Within r²SCAN, Ta2N3 in Cmcm, no. 63 is found to have a ΔH_f of -1.19 eV atom⁻¹.

Mg2Ti3C2O3 in R-3m, no. 166 was studied in GGA-PBEsol, where its ΔH_f equals -2.04 eV atom⁻¹.

NaCuSe in F-43m, no. 216 was studied in HSE, where its ΔH_f equals -0.59 eV atom⁻¹.

BaBiO2Br in I4mm was studied in r²SCAN, where its ΔH_f equals -2.04 eV atom⁻¹.

Within r²SCAN, K2Au in Fm-3m, no. 225 is found to have a ΔH_f of -0.19 eV atom⁻¹.

AlSbO3 in P-31m, no. 162 was studied in GGA-PBE, where its ΔH_f equals -2.15 eV atom⁻¹.

ordered Cs0.2Rb0.6Na0.2H in P4/nmm, no. 129 was studied in r2SCAN+rVV10, where its ΔH_f equals -0.28 eV atom⁻¹.

Within r2SCAN+rVV10, K3Tl3As2 in P-62m, no. 189 is found to have a ΔH_f of -0.30 eV atom⁻¹.